{"formula": "FeSrF5", "sg": "#71", "xc": "r2SCAN+U", "DOS effective mass m_d* of the conduction band [m_0]": 38, "effective conduction band density of states (300 K) [per cm³]": 5.8e+21, "separation between the lowest conduction band and the next one of the same spin [eV]": 0.11, "effective mass (holes) [m_0]": 2.4, "effective hole mass for density of states calculations [m_0]": 10, "VB effective density of states at room temperature [per cm³]": 8.4e+20}
{"formula": "PaNi2K3O6", "sg": "#12", "xc": "r2SCAN+U shifted to the HSE06 gap", "static refractive index n(0)": 1.88, "electronic contribution to the dielectric constant": 3.54, "n at 589 nm": 1.91, "optical birefringence (λ → ∞)": 0.076, "birefringence at 589 nm": 0.084, "ν_d": 41}
{"formula": "La2PtGe2", "sg": "P42mc", "xc": "DFT (PBEsol)", "formation energy [eV/atom]": -0.97}
{"formula": "Li5AsSe4Br2", "sg": "#38", "case": "(010)-oriented surface", "xc": "r2SCAN+rVV10", "specific surface energy [J/m²]": 0.30}
{"formula": "barium metatantalate", "sg": "#162", "case": "positive charge carriers (holes)", "xc": "HSE06+SOC", "largest ratio of power factor to scattering time at room temperature [×10¹⁰ W/(m K² s)]": 7.7, "largest ratio of power factor to scattering time at 600 K [×10¹⁰ W/(m K² s)]": 22, "largest ratio of power factor to scattering time at 900 K [×10¹⁰ W/(m K² s)]": 31}
{"formula": "elpasolite ScNaK2F6", "case": "positive charge carriers (holes)", "xc": "r2SCAN+SOC", "remark": "The holes are so heavy that they may hop rather than move in bands, which the calculation assumes", "largest ratio of power factor to scattering time at room temperature [×10¹⁰ W/(m K² s)]": 28, "largest ratio of power factor to scattering time at 600 K [×10¹⁰ W/(m K² s)]": 32, "largest ratio of power factor to scattering time at 900 K [×10¹⁰ W/(m K² s)]": 32}
{"formula": "ordered Ba1.5Sr0.5CaWO6", "sg": "#1", "case": "conduction-band electrons", "xc": "r2SCAN+SOC", "largest ratio of power factor to scattering time at room temperature [×10¹⁰ W/(m K² s)]": 17, "largest ratio of power factor to scattering time at 600 K [×10¹⁰ W/(m K² s)]": 33, "largest ratio of power factor to scattering time at 900 K [×10¹⁰ W/(m K² s)]": 38}
{"formula": "MgSb2Te4", "sg": "#166", "xc": "HSE06+SOC", "undoped thermopower at room temperature with ∇T along a [μV K⁻¹]": -444, "undoped thermopower at 600 K with ∇T along a [μV K⁻¹]": -242, "undoped thermopower at 900 K with ∇T along a [μV K⁻¹]": -183, "S_c (undoped, 300 K) [μV K⁻¹]": 389, "S_c (undoped, 600 K) [μV K⁻¹]": 97, "S_c (undoped, 900 K) [μV K⁻¹]": -140}
{"formula": "rock-salt KBr", "sg": "Fm-3m", "case": "on the r2SCAN+rVV10 structure", "experiment": "band gap = 7.4 eV", "xc": "B3LYP", "calculated band-gap energy [eV]": 5.99}
{"formula": "Rh3TaZr2", "sg": "#71", "xc": "DFT (r2SCAN)", "average net Bader charge per Zr atom [e]": 1.64, "average net Bader charge per Ta atom [e]": 1.40, "average net Bader charge per Rh atom [e]": -1.56}
{"formula": "Cd5S4Se", "sg": "R-3m", "case": "(11-20) surface, 7.7 Å film", "xc": "TM", "surface IP [eV]": 5.20}
{"formula": "AlMgCa2", "sg": "#123", "xc": "DFT (r2SCAN)", "Im ε_inter at ħω = 0.5 eV": 117, "Im ε_inter at ħω = 0.75 eV": 38, "Im ε_inter at ħω = 1 eV": 11, "Im ε_inter at ħω = 1.25 eV": 6.5, "Im ε_inter at ħω = 1.5 eV": 9.0, "Im ε_inter at ħω = 2 eV": 17}
{"formula": "R-3m Sb(0001) on Pm-3m Pd3Sn(111)", "xc": "r2SCAN+rVV10", "work of separation (WoS) [J/m²]": 1.30, "shortest nearest-neighbor distance across the interface [Å]": 2.56, "work function difference (film minus the substrate) [eV]": -0.60}
{"formula": "ordered CsSnP0.5Sb0.5", "sg": "#156", "xc": "HSE12", "calculated direct band gap [eV]": 0.830}
{"formula": "AlCu2Se2S", "sg": "#9", "xc": "DFT (r2SCAN)", "plasma frequency [eV]": 2.41, "rms Fermi velocity ⟨v_F²⟩^(1/2) [×10⁵ m/s]": 2.86, "ρλ [×10⁻¹⁶ Ω m²]": 25.7, "minimum plasma energy ħω_p [eV]": 2.02, "maximum plasma energy ħω_p [eV]": 2.85, "ρλ along the most favorable axis [×10⁻¹⁶ Ω m²]": 17.8}
{"formula": "ZnAl5", "sg": "Amm2", "xc": "DFT (r2SCAN)", "ħω_p (intraband, unscreened) [eV]": 10.98, "minimum unscreened plasma energy over polarizations [eV]": 10.50, "lowest bulk plasmon energy [eV]": 15.63, "−ε′/ε″ (633 nm)": 3.5, "solar-weighted absorptance of an optically thick sample [%]": 7, "VLT (10 nm film) [%]": 8}
{"formula": "ordered TaGe0.25Sn0.75", "sg": "#215", "xc": "DFT (PBEsol)", "remark": "doubtful", "near-Fermi-level density of states (DOS, window half-width ≈ 0.2 eV) [states/eV per atom]": 1.016}
{"formula": "BiBa2O4", "sg": "#139", "xc": "DFT (r2SCAN)", "CIELAB lightness L*": 39, "a* value": -4, "CIELAB b*": -12, "C*_ab": 13}
{"formula": "ZnSr2Sb2", "sg": "#36", "xc": "DFT (r2SCAN)", "remark": "signs depend on the cell's orientation", "second-order NLO tensor element d33 [pm/V]": -107, "second-order NLO tensor element d32 [pm/V]": 15.5, "second-order NLO tensor element d31 [pm/V]": -11.6}
{"formula": "Al4C2SeS", "sg": "I-4", "xc": "PBEsol, with HSE06's band energies", "hole momentum relaxation time [fs]": 35, "μ_h along c (tetragonal, trigonal or hexagonal) [cm² V⁻¹ s⁻¹]": 59, "μ_p along the axis of maximum hole mobility, from full matrix elements [cm² V⁻¹ s⁻¹]": 73, "magnitude of the thermoelectric power α for hole doping of 10¹⁸ cm⁻³ within that model [μV K⁻¹]": 510, "HSE06 valence-band density-of-states mass [m_0]": 1.15, "ab-plane electron mobility μ_e for tetragonal, trigonal or hexagonal symmetry [cm² V⁻¹ s⁻¹]": 580}
{"formula": "F-43m TmNiSb(100) on P4/nmm AgLaOS(001)", "xc": "r2SCAN+rVV10 with HSE06 band edges", "remark": "4f levels left out", "valence band offset E_v(film) − E_v(substrate) [eV]": 1.55, "conduction band offset E_c(film) − E_c(substrate) [eV]": -0.46}
{"formula": "MoScMg2O6", "sg": "#1", "xc": "r2SCAN+U", "closest Mo–O contact distance [Å]": 1.84, "closest Mg–O contact distance [Å]": 2.00, "closest Sc–O contact distance [Å]": 2.01}
{"formula": "Ga2ZnAuSc4", "sg": "#166", "xc": "DFT (r2SCAN)", "plasma frequency [eV]": 3.36, "rms Fermi velocity ⟨v_F²⟩^(1/2) [×10⁵ m/s]": 3.77, "ρλ [×10⁻¹⁶ Ω m²]": 17.9, "minimum plasma energy ħω_p [eV]": 3.20, "maximum plasma energy ħω_p [eV]": 3.44, "ρλ along the most favorable axis [×10⁻¹⁶ Ω m²]": 17.3}
{"formula": "Ba2Bi2O5", "sg": "P21/c", "xc": "DFT (r2SCAN)", "vibrational contribution to the free energy at 50 K [meV atom⁻¹]": 41, "vibrational contribution to the free energy at 100 K [meV atom⁻¹]": 37, "vibrational contribution to the free energy at 200 K [meV atom⁻¹]": 18, "vibrational contribution to the free energy at 298 K [meV atom⁻¹]": -11, "vibrational contribution to the free energy at 600 K [meV atom⁻¹]": -139, "vibrational contribution to the free energy at 1000 K [meV atom⁻¹]": -366}